SrLa (space group #187)
functional: PET-OMat-S (machine-learned potential)
unit-cell volume: 88.82 Å³
number of atoms in the cell: 2
volume per atom: 44.41 Å³

Sn2Ge3Si7 (space group #8)
functional: DFT (r2SCAN)
unit-cell volume (24 atoms): 547.4 Å³

zinc-blende AlAs (space group F-43m)
functional: LAK
unit-cell volume: 188.4 Å³
number of formula units Z: 4
volume per atom: 23.55 Å³

Sr7CaMn3Ti5O24 (space group #8)
functional: r2SCAN+U
unit-cell volume (Z = 2): 920.8 Å³
volume per atom: 11.51 Å³